Simulation summary

hybrid DFT (HSE06) predicts that Mg2SiSeS3 in P1, #1 has a cell volume V (7 atoms) of 162.6 Å³.
DFT-PBEsol predicts that ZrTiCoPd in P4mm (remark: doubtful: it relaxed to a cell whose proportions differ from the given one's by over 8%) has a cell volume V (Z = 1) of 60.65 Å³.